Computed values

Crystal	Space group	Theory	Static refractive index n(0)	ε∞	n at 589 nm	Long-wavelength Δn	Optical birefringence at 589 nm	Abbe coefficient
Co4B2S6O25	P-1	r2SCAN+U shifted to the HSE06 gap	1.66	2.76	1.68	0.032	0.033	67
NiO6Sr2Te	No. 87	r2SCAN+U shifted to the HSE06 gap	1.95	3.80	1.99	0.014	0.015	33